## orthorhombic B2 Cr1 V1 in Amm2, at 2.5 GPa
HSE06 results
calculated band gap: 0.00 eV

## rhombohedral Au2 La3 Rh7 in R3̄m
HSE06 results
calculated band gap: 0.00 eV

## orthorhombic In1 Ni6 Sb1 in Pmm2
HSE06 results
calculated band gap: 0.00 eV

## tetragonal Ag2 Ba1 O2 in I4₁/amd
HSEsol results
calculated band gap: 3.10 eV

## tetragonal Ga1 Nb1 O4 in I4̄, -1% uniaxial strain along [110]
GW (G0W0 from HSE06) results
calculated band gap: 7.56 eV

## SrO2 in Cmcm, +2.25% uniaxial strain along [001]
evGW@r²SCAN results
calculated band gap: 6.42 eV

## Ca2AuN in Cmcm
HSE06 results
calculated band gap: 0.00 eV

## orthorhombic Rh5 Ti1 in Cmmm, +2% uniaxial strain along [001]
HISS results
calculated band gap: 0.00 eV

## Fr4RbBr4 in I4/m
r²SCAN+rVV10 results
calculated band gap: 0.00 eV

## CuCdAlTe3 in Cm
HSE06 results
calculated band gap: 1.46 eV

## La2PtO4 in Cmce
HSE06 results
calculated band gap: 1.95 eV

## trigonal Cl8 Fr1 Tl3 in P3̄m1
r²SCAN+rVV10 results
calculated band gap: 2.35 eV